{"compound": "Ba2Pd2Sn", "space_group": "Immm", "method": "r2SCAN", "ε2 at 0.5 eV excluding the intraband (Drude) term": 35, "ε2 at 0.75 eV excluding the intraband (Drude) term": 33, "ε2 at 1 eV excluding the intraband (Drude) term": 24, "ε2 at 1.25 eV excluding the intraband (Drude) term": 19, "ε2 at 1.5 eV excluding the intraband (Drude) term": 11, "ε2 at 2 eV excluding the intraband (Drude) term": 12}
{"compound": "CaFeO4Y", "space_group": "No. 36", "system": "gap: G0W0, wavelength: 193, thickness: 500", "method": "G0W0@r2SCAN", "remark": "by VASP", "calculated G0W0 band gap to which the spectrum is shifted [eV]": 2.74}